crystal; symmetry; method; result
TiZnGa; P-6m2, hexagonal; SevenNet-l3i5 (machine-learned potential); "shear modulus (Hill average) 34.06 GPa; Young's modulus (Hill average) 93.29 GPa; elastic constant C11 177.0 GPa; elastic constant C12 115.3 GPa; elastic constant C13 94.35 GPa; elastic constant C33 132.9 GPa"
Rb3Am(PO4)2; P-3m1, trigonal; r²SCAN; "energy above hull 0.0 meV/atom; cohesive energy 5.08 eV/atom; density 4.84 g/cm³; formation energy with spin-orbit coupling -2.662 eV/atom"